Calculated properties

Within DFT (PBEsol), Bi2O2S (P-3m1) ((0001) biaxial strain, ε = -1%) is found to have a volume of 18.1 Å³/atom.

Within r²SCAN+U, PaVO5 (Pbcm) is found to have a magnetic moment of 0.00 μB/atom.

HfZr3O8 (C222) was studied in DFT (PBEsol), where its volume equals 14.1 Å³/atom.

MoPt2 (I4/mmm) was studied in r2SCAN meta-GGA, where its reflectance (450 nm) equals 57 %, its reflectance (550 nm) equals 63 %, its reflectance (633 nm) equals 69 % and its reflectance (650 nm) equals 69 %.

O vacancy in BaAl(BO3)F2 (P-62c) was studied in r²SCAN with HSE06 band edges (remark: further charges may be stable), where its zero phonon line (hole capture at charge +1) equals 4.25 eV, its relaxation energy (hole capture at charge +1) equals 3.37 eV, its mean phonon energy (hole capture at charge +1) equals 74 meV, its lower bound on the Huang Rhys factor (hole capture at charge +1) equals 45.6 and its classical barrier to nonradiative capture (hole capture at charge +1) equals 0.06 eV.

Within r2SCAN meta-GGA, Ba2WO5 (Pnma) (at T = 300 K) is found to have a lattice thermal conductivity of 1.5 W/(m K), an isotopically pure lattice thermal conductivity of 1.5 W/(m K), a lattice thermal conductivity in 100 nm grains of 1.4 W/(m K), a lattice thermal diffusivity of 0.68 mm²/s, an isochoric heat capacity of 2.19 MJ/(m³ K) and a heat capacity weighted anharmonic linewidth percent of frequency of 4.3.

Within r2SCAN meta-GGA, LaIr6Ge6 (P6/mmm) is found to have a nearest neighbours (Ge–Ge) of 2.43 Å, a nearest neighbours (Ir–Ge) of 2.53 Å and a nearest neighbours (La–Ge) of 2.76 Å.

Mobile electrons in NaCu3Te2 (R-3m) was studied in HSE06 + SOC, where its Seebeck coefficient at 300 K (doping 1e+18 per cm³) equals -231 μV/K, its Seebeck coefficient at 300 K (doping 1e+19 per cm³) equals -82 μV/K and its Seebeck coefficient at 300 K (doping 1e+20 per cm³) equals -83 μV/K.

Ir5Al (Cmmm) was studied in HSE12s, where its density of states within about 0.4 eV of the Fermi level equals 0.606 states/eV per atom.

Zn2MnI6 (C2/m) was studied in r²SCAN+U+rVV10 shifted to the HSE06 gap, where its refractive index at long wavelengths equals 2.14, its electronic permittivity equals 4.58, its refractive index at 589 nm equals 2.23, its birefringence at long wavelengths equals 0.086, its birefringence at 589 nm equals 0.103 and its Abbe number equals 17.

Within r2SCAN meta-GGA, V6CrRh (Cmmm) is found to have a plasma frequency of 4.02 eV, a rms Fermi velocity of 3.45 ×10⁵ m/s, a resistivity times mean free path of 11.6 ×10⁻¹⁶ Ω m², a lowest plasma frequency of 3.85 eV, a highest plasma frequency of 4.15 eV and a resistivity times mean free path along best axis of 10.9 ×10⁻¹⁶ Ω m².

Within r²SCAN+rVV10, C6H16N6NiS2 (P-1) is found to have an electrons per atom (filled shells, Ni 3d) of 8.7, a band centre from the valence band top (filled shells, Ni 3d) of -1.21 eV, an electrons per atom (filled shells, C 2p) of 2.7, a band centre from the valence band top (filled shells, C 2p) of -6.20 eV, an electrons per atom (filled shells, N 2p) of 3.4 and a band centre from the valence band top (filled shells, N 2p) of -5.48 eV.

PrNiB2 (Amm2) was studied in MACE-MPA-0 (machine-learned potential) (remark: not the ground state; doubtful: it relaxed to a cell whose proportions differ from the given one's by over 8%), where its lowest optical phonon at the zone centre (negative if imaginary) equals 117.6 cm⁻¹.

C14H32Br6P2Se (P-1) was studied in r²SCAN+rVV10, where its gap slope with pressure equals 60.8 meV/GPa, its theoretical gap slope with log volume equals -0.83 eV, its theoretical least direct gap slope with log volume equals -0.88 eV and its hydrostatic bulk modulus equals 13.7 GPa.

Within r2SCAN meta-GGA, Y3Mg3CuGe2 (P-62m) is found to have an interband ε2 (3 eV) of 12 and an interband ε2 (5 eV) of 6.8.

Within r²SCAN+rVV10, orthorhombic YScO3 (001) on tetragonal BiOI (001) is found to have a work of separation of 0.34 J/m², a shortest distance across of 3.29 Å and an interface dipole of 0.30 eV.

K3Tl3CaI8 (R-3m) was studied in r²SCAN+rVV10, where its formation energy equals -1.32 eV/atom.

Within r²SCAN+rVV10 shifted to the HSE06 gap, CsSrAsSe4 (P21/m) is found to have a refractive index at 589 nm (at 43° from c) of 2.32, a refractive index at 589 nm (at 24° from a) of 2.49 and a refractive index at 589 nm (along b) of 2.68.

Within r2SCAN meta-GGA, Rb2CaZn3F12 (R-3m) is found to have a volume of 15.4 Å³/atom.

Within r²SCAN+rVV10, CmHBr2 (P63/mmc) (at T = 300 K) is found to have a lattice thermal conductivity (a) of 12 W/(m K), a lattice thermal conductivity (b) of 12 W/(m K) and a lattice thermal conductivity (c) of 1.1 W/(m K).

Fr3LaF6 (C2/m) was studied in r2SCAN meta-GGA, where its mean Bader charge (Fr) equals 0.93 e, its mean Bader charge (La) equals 2.31 e and its mean Bader charge (F) equals -0.85 e.

A neutral vacant Si site (Va_{Si}) in YAgSi (P-62m) (lattice site 1a (0 0 0), μ_Si at the Si-rich limit) was studied in r2SCAN meta-GGA, where its formation energy equals 1.62 eV.

B4As3P (P-43m) was studied in AM05, where its formation energy equals -0.12 eV/atom.

Within r²SCAN+U, MgCo2Mn2O8 (Imm2) is found to have a gap slope with pressure of 8.4 meV/GPa, a theoretical gap slope with log volume of -1.35 eV, a theoretical least direct gap slope with log volume of -2.66 eV, a log moment slope with log volume of 0.86 and a hydrostatic bulk modulus of 160 GPa.

PdPt3Si2 (Pmc21) was studied in r2SCAN meta-GGA, where its unscreened plasma energy of free electrons equals 3.32 eV, its least unscreened plasma energy over polarisations equals 2.54 eV, its lowest plasmon equals 21.62 eV, its sunlight absorbed by an opaque piece equals 45 %, its daylight through a 10 nm film equals 22 % and its width of hyperbolic range equals 0.00 eV.

YCuMg30O32 (P4/mmm) was studied in r2SCAN meta-GGA, where its nearest neighbours (Mg–O) equals 2.01 Å, its nearest neighbours (Y–O) equals 2.19 Å and its nearest neighbours (Cu–O) equals 2.23 Å.

Within r²SCAN and r²SCAN+rVV10, Cs2AgAuCl6 (I4/mmm) is found to have an electronic permittivity of 8.82, an ionic permittivity of 2.90, a refractive index of 2.97, a birefringence of 1.406, a reflectance below the gap of 0.246 and an electronic polarisability of 49.1 Å³ per formula unit.

Within r²SCAN+rVV10, hexagonal BaAgP (0001) on hexagonal MoSe2 (0001) is found to have a work of separation of 0.63 J/m², a shortest distance across of 3.27 Å and an interface dipole of -2.40 eV.

Within r²SCAN+U, ScGa2MoO6 (C2/c) (at T = 300 K) is found to have a lattice thermal conductivity of 21 W/(m K), an isotopically pure lattice thermal conductivity of 21 W/(m K), a lattice thermal conductivity in 100 nm grains of 9.3 W/(m K), a lattice thermal diffusivity of 7.9 mm²/s, an isochoric heat capacity of 2.60 MJ/(m³ K) and a heat capacity weighted anharmonic linewidth percent of frequency of 0.79.

Within MACE-MPA-0 (machine-learned potential), PtAl6 (C2/m) is found to have a lowest optical phonon at the zone centre (negative if imaginary) of 53.38 cm⁻¹.

Within DFT (PBEsol), HfPbGe2O8 (Pmmm) (remark: without LO-TO splitting) is found to have a highest zone-center phonon of 756 cm-1.

Within r2SCAN meta-GGA, the (100) face of MgCd2O3 (Cmc21) (Cd-terminated, with O beneath) is found to have an outer atoms move out from slab middle (Cd) of -0.18 Å.